Simulation summary

Calculations on Br$_{2}$Cl$_{4}$K$_{2}$Pd (space group I4/mmm, no. 139) with HSEsol yield a cell volume (18 atoms) of 481.9 Å³ and a volume per atom of 26.77 Å³.
Calculations on NdNiSb (space group P4/nmm, no. 129) with r²SCAN yield a unit-cell volume (Z = 2) of 134.9 Å³ and a volume per atom of 22.48 Å³.
With MACE-MPA-0 (machine-learned potential), we obtain for O$_{6}$Sn$_{2}$TiZr (space group Pmm2, no. 25) (remark: doubtful: it relaxed to a cell whose proportions differ from the given one's by over 8%) a conventional cell volume of 150.2 Å³ and a number of formula units Z of 1.
Calculations on rock-salt stannous sulfide with LDA yield a unit cell volume (Z = 4) of 184.5 Å³.
Calculations on CuPt (space group P4/mmm, no. 123) with LDA yield a cell volume (2 atoms) of 25.85 Å³.
With r²SCAN+U, we obtain for Ba3Ti2MoO9 (space group C2/m) a unit-cell volume (30 atoms) of 391.8 Å³.
Calculations on LiNiOF2 (space group P21/c) with r²SCAN+U yield a unit-cell volume (20 atoms) of 191.8 Å³.
Calculations on AgCdFSe (space group P4/nmm, no. 129) with GGA-PBEsol yield a cell volume V (Z = 2) of 137.2 Å³ and a volume per atom of 17.15 Å³.
Calculations on F$_{5}$KTl$_{2}$Zn (space group Immm, no. 71) with r²SCAN yield a unit-cell volume (18 atoms) of 316.4 Å³.
Calculations on BiCl$_{6}$MgTl (space group P312, no. 149) with GGA-PBEsol yield a unit-cell volume (9 atoms) of 272.8 Å³.
With optB88-vdW, we obtain for CoPt3 (space group Pm-3m) a unit cell volume (Z = 1) of 58.76 Å³.
With r²SCAN, we obtain for BiNiSe (space group Pmn2$_{1}$, no. 31) a volume of the conventional unit cell of 124.4 Å³ and a number of formula units Z of 2.
With r²SCAN+rVV10, we obtain for nickel hexathiohypodiphosphate (space group C2/m, no. 12) a volume of the unit cell of 368.9 Å³ and a number of atoms in the cell of 20.
Calculations on TaTi2S2Se4 (space group Cm) with rVV10 yield a unit cell volume (Z = 2) of 391.9 Å³.
With RPBE, we obtain for B2 iron monosilicide a unit-cell volume of 21.36 Å³, a number of formula units Z of 1 and a volume per atom of 10.68 Å³.
Calculations on YNi2B2C (space group I4/mmm) with r²SCAN yield a volume of the conventional unit cell (Z = 2) of 128.9 Å³ and a volume per atom of 10.74 Å³.
With GGA-PBEsol, we obtain for FeTaTi$_{2}$ (space group I4/mmm, no. 139) a unit-cell volume (Z = 4) of 237.2 Å³ and a volume per atom of 14.82 Å³.
With r²SCAN+rVV10, we obtain for DyBiSe3 (space group R3m) a unit cell volume (hexagonal axes) of 426.3 Å³ and a number of formula units Z of 3.
With r²SCAN, we obtain for SrSn4O9 (space group P321) a unit cell volume of 649.3 Å³ and a number of formula units Z of 3.
Calculations on Ba3Sc2O7 (space group I4/mmm) with optPBE-vdW yield a unit cell volume (Z = 2) of 386.0 Å³.
With GGA-PBEsol, we obtain for Al$_{5}$CoRh$_{4}$ (space group P4/m, no. 83) a volume of the conventional unit cell of 127.8 Å³ and a number of formula units Z of 1.
Calculations on EuIG (space group Ia$\bar{3}$d, no. 230) with revPBE+D3 yield a unit cell volume (160 atoms) of 1947 Å³.
Calculations on Bi$_{2}$CdK$_{2}$Rb$_{2}$ (space group R$\bar{3}$m, no. 166) with GGA-PBEsol yield a unit cell volume (hexagonal axes, 21 atoms) of 1004 Å³ and a volume per atom of 47.81 Å³.
With SevenNet-l3i5 (machine-learned potential), we obtain for orthorhombic magnesium germanium nitride (space group Pna2$_{1}$, no. 33) a volume of the unit cell (16 atoms) of 193.5 Å³.